{"compound": "orthorhombic Ag₂NiSnS₄", "space_group": "Fmm2, orthorhombic", "method": "PET-OMat-S (machine-learned potential)", "cell volume V [Å³]": 715.7, "number of atoms in the cell": 32, "volume per atom [Å³]": 22.36}
{"compound": "cubic LiPdAl₂", "space_group": "Fm-3m, cubic", "method": "PET-OMAD-S (machine-learned potential)", "cell volume V (Z = 4) [Å³]": 221.2, "volume per atom [Å³]": 13.82}